Simulation summary

* BaAu2Si2 in I4/mmm: DFT-r2SCAN interband ε_2 at 0.5 eV 29, interband ε_2 at 0.75 eV 19, interband ε_2 at 1 eV 14, interband ε_2 at 1.25 eV 10, interband ε_2 at 1.5 eV 12, interband ε_2 at 2 eV 13
* TlOsO4 in I41/a, tetragonal: DFT-HSE06 max abs(m) in Os atomic spheres 0.31 Bohr magnetons
* Y2ScNi in Pnma, orthorhombic: DFT-r2SCAN average QTAIM atomic volume of Y 21.2 Å3, average QTAIM atomic volume of Sc 17.6 Å3, average QTAIM atomic volume of Ni 34.2 Å3
* ZnGeTeO6 in P312, trigonal, at 600 K: DFT-r2SCAN intragrain lattice thermal conductivity along a for a grain size of 100 nm 3.5 W/m-K, intragrain lattice thermal conductivity along b for a grain size of 100 nm 3.5 W/m-K, κ_L ∥ c (within one 100 nm grain) 2.4 W/m-K